First-principles data

r2SCAN gives tetragonal Fe2GeSi in P4/mmm, #123 a Fe–Si nearest-neighbor distance of 2.39 Å and a Fe–Ge nearest-neighbor distance of 2.45 Å. r2SCAN+U shifted to the HSE06 gap gives triclinic Mn3Cr2TiP6O24 in P1, #1 a calculated E_onset − E_g of 0.03 eV, a photon energy hν at the 10 per micron onset of direct absorption of 2.76 eV, an absorption coefficient at 589 nm from direct transitions of 0.030 per μm and an ideal solar cell efficiency η (thickness L = 0.5 μm, direct absorption) of 25.9 %. r2SCAN+rVV10 predicts that monoclinic ZnBa2SbN in P21/m, #11 (T/K = 300) has a frequency at which the normalised accumulated lattice thermal conductivity for 100 nm crystallites reaches 50% of 51 cm^-1 and a frequency at which the normalised accumulated lattice thermal conductivity for 100 nm crystallites reaches 90% of 111 cm^-1. r2SCAN gives tetragonal SnZr4Si in P4/mcc, #124 a principal EFG component V_zz at the Si site of 5.05 ×10²¹ V/m² and an asymmetry parameter of the electric field gradient at Si of 0.00. r2SCAN+rVV10 predicts that triclinic C12H28N2O4Pd in P-1, #2 has an enthalpy of formation of -0.34 eV per atom. r2SCAN gives MnFe2Al3 in Pmmm a rigidity modulus of 73 GPa. r2SCAN gives cubic Cr2VGe in Fm-3m, #225 an enthalpy of formation of -0.18 eV per atom. r2SCAN gives orthorhombic Pt5CaP2 in Immm, #71 a small-sphere absorption in water over the 400–700 nm range of 17 μm²/μm³ and a small-sphere absorption in water over the 700–1350 nm range of 6.9 μm²/μm³. r2SCAN+rVV10 shifted to the HSE06 gap predicts that rhombohedral Bi6SiTe10 in R-3m, #166 has an ordinary refractive index at 589 nm of 6.45 and a c-axis refractive index at 589 nm of 6.05. MEAM (force field) predicts that FeNi4 in I4/m has a C44 of 114.5 GPa, a Poisson's ratio ν_H in the Hill approximation of 0.300, a longitudinal wave speed c_L in a polycrystal of 5.824 km s⁻¹, a polycrystalline transverse sound velocity of 3.115 km s⁻¹ and a Debye temperature Θ_D from the average sound velocity of 463.0 K. r2SCAN predicts that orthorhombic Co5MoTi6 in Immm, #71 has a mean atomic volume of 13.7 A^3/atom. r2SCAN gives orthorhombic Ga5Rh6Co in Immm, #71 a net magnetization of 0.22 Bohr magnetons per atom. HSE06 gives cubic MgBa3Ge2 in Pn-3m, #224 a calculated VBM–CBM gap of 0.00 eV. r2SCAN+U predicts that MgMnSnO4 in Imma has a specific heat at constant volume at 298 K of 0.516 J g⁻¹ K⁻¹. r2SCAN+rVV10 with HSE06 band edges predicts that P4/mmm TaRu(101) on P-4m2 CdZnTe2(112) [zincblende (110)] (remark: this method failed a lab check: a barrier's change between two metals on one substrate) has a Φ_Bn of 0.00 eV and a Φ_Bp of 1.53 eV. r2SCAN predicts that tetragonal ThCaNa2F8 in I-4m2, #119 has a VB1–VB2 splitting of 0.06 eV. MACE-MPA-0 (machine-learned potential) gives trigonal Mg3Be3S5Te in P3m1, #156 a shear modulus (VRH average) of 24.96 GPa, a Hill Young's modulus E_H of 66.21 GPa, a C11 of 97.81 GPa, a C12 of 45.34 GPa, a C13 of 37.96 GPa and a C33 of 138.7 GPa. r2SCAN predicts that orthorhombic CoYSi2 in Cmcm, #63 has an Y-4d N(E_F) per eV per Y atom of 0.48, a Co-3d N(E_F) per eV per Co atom of 0.68 and a Si-3p N(E_F) per eV per Si atom of 0.21. r2SCAN predicts that monoclinic CaGe4O9 in C2, #5 (ε_biax = +0.5% in the (010) plane) has a mean atomic volume of 12.2 A^3/atom. r2SCAN predicts that cubic Tl2LaLi in Fm-3m, #225 has a colour parameter L* of 81, a redness (a*) of 4, a CIELAB b* (+ yellow, − blue) of -2 and a CIE 1976 a,b chroma of 4. r2SCAN+rVV10 with HSE06 band edges gives cubic InP (110) on top of monoclinic SrBiO3 (010) a valence band offset E_v(InP) − E_v(SrBiO3) of 0.267 eV and a conduction band offset E_c(InP) − E_c(SrBiO3) of 0.559 eV. r2SCAN with HSE06 band edges gives interstitial Ta in monoclinic HfO2 in P21/c (in the growth that favours it most) a formation energy with the Fermi level at midgap of 3.31 eV. HSE06 with spin–orbit coupling gives orthorhombic Al2Sr3Ge2 in Immm, #71 a Seebeck coefficient at zero doping and T = 300 K of -1 μV K⁻¹, a Seebeck coefficient at zero doping and T = 600 K of -3 μV K⁻¹ and a Seebeck coefficient at zero doping and T = 900 K of -6 μV K⁻¹. r2SCAN shifted to the HSE06 gap predicts that monoclinic Be2KB3O7 in C2/c, #15 has an index of refraction at 589 nm almost perpendicular to the ab-plane of 1.52, a real part of the refractive index for E ∥ b at 589 nm of 1.59 and a n(589 nm) at 9° from the a axis of 1.59.